Simulation summary

r2SCAN+SOC predicts that La3N2S in P-3m1 has a conventional cell volume of 124.5 Å³ and a number of formula units Z of 1. DFT-PBEsol gives zinc-blende beryllium sulphide a conventional cell volume of 113.1 Å³ and a number of atoms in the cell of 8. DFT (r2SCAN) gives Sr(OCN)2 in Fdd2 a conventional cell volume (Z = 8) of 823.2 Å³ and a volume per atom of 14.70 Å³. r2SCAN+rVV10 predicts that N4Nb3O2Rb in C2/c has a conventional cell volume (Z = 4) of 608.8 Å³ and a volume per atom of 15.22 Å³. DFT-PBE predicts that the molybdenum tungsten silicide Mo3WSi8 in Immm has a conventional cell volume of 326.7 Å³ and a number of formula units Z of 2. DFT (r2SCAN) predicts that Bi2ZnO5 in Pbca has a conventional cell volume (64 atoms) of 892.2 Å³. r2SCAN+rVV10 gives Ag2S2SnTe in Imm2 a conventional cell volume (Z = 2) of 320.9 Å³. DFT (LDA) predicts that the Pt-Ni-Hg compound Pt4NiHg in P4/mmm has a conventional cell volume (Z = 1) of 87.73 Å³.